DFT results

Formula, Symmetry, Method, Result
Ba2Au4ZnSn3, P-4m2, r2SCAN, E_above_hull 9 meV/atom; cohesive energy 3.52 eV atom⁻¹; DOS at the Fermi level 0.41 per eV per atom; unrenormalized Sommerfeld coefficient γ0 9.6 mJ/(mol K²); ρ_calc 9.70 g cm⁻³; formation enthalpy with spin-orbit coupling -0.629 eV atom⁻¹
CrReO4, C2/m, r²SCAN+U, E_above_hull 0.0 meV/atom; DOS at the Fermi level 0.08 per eV per atom; unrenormalized Sommerfeld coefficient γ0 1.14 mJ/(mol K²); ρ_calc 8.13 g cm⁻³; formation enthalpy with spin-orbit coupling -2.041 eV atom⁻¹
Sc2CuGa3, Pmm2, r2SCAN, E_above_hull 31 meV/atom; cohesive energy 4.01 eV atom⁻¹; DOS at the Fermi level 0.58 per eV per atom; unrenormalized Sommerfeld coefficient γ0 8.16 mJ/(mol K²); ρ_calc 5.90 g cm⁻³
Sc2RuGaC, P4/mmm, r2SCAN, E_above_hull 66 meV/atom; cohesive energy 5.56 eV atom⁻¹; DOS at the Fermi level 0.48 per eV per atom; unrenormalized Sommerfeld coefficient γ0 5.65 mJ/(mol K²); ρ_calc 5.72 g cm⁻³
Ti4Fe, I4/mmm, r2SCAN, E_above_hull 61 meV/atom; cohesive energy 4.71 eV atom⁻¹; DOS at the Fermi level 0.86 per eV per atom; unrenormalized Sommerfeld coefficient γ0 10.10 mJ/(mol K²); ρ_calc 5.33 g cm⁻³
Y3MgCu4, R-3m, r2SCAN, E_above_hull 52 meV/atom; cohesive energy 3.89 eV atom⁻¹; DOS at the Fermi level 0.61 per eV per atom; unrenormalized Sommerfeld coefficient γ0 11.52 mJ/(mol K²); ρ_calc 5.79 g cm⁻³
Nb3Zn, Pm-3n, r2SCAN, E_above_hull 73 meV/atom; cohesive energy 5.21 eV atom⁻¹; DOS at the Fermi level 1.08 per eV per atom; unrenormalized Sommerfeld coefficient γ0 10.24 mJ/(mol K²); ρ_calc 8.37 g cm⁻³
Zr6CrSb2, P-62m, r2SCAN, E_above_hull 28 meV/atom; cohesive energy 5.23 eV atom⁻¹; DOS at the Fermi level 0.73 per eV per atom; unrenormalized Sommerfeld coefficient γ0 15.57 mJ/(mol K²); ρ_calc 7.08 g cm⁻³; formation enthalpy with spin-orbit coupling -0.485 eV atom⁻¹